Computed values

Within r2SCAN, harmonic, B2Ir3Sr (space group P6/mmm) is found to have an upper bound over lower bound of the lowest forbidden phonon frequency range (DFT-r2SCAN, 1 if there is none) of 1.61, a zero-point vibrational energy (ZPVE) from the r2SCAN meta-GGA of 48.6 meV atom⁻¹ and a phonon entropy at 298 K calculated with r2SCAN of 163.8 J/(mol K).